Computed values

Task: estimate the HSE06 with independent particles result for Gd2 Pb1 S4 (space group I-42d) (wavelength: 193).
Answer: HSE06 absorption coefficient at 193 nm 157.04 per μm, HSE06 high-frequency dielectric constant in the independent-particle approximation 7.99 and Vd (HSE06 bands) 10.2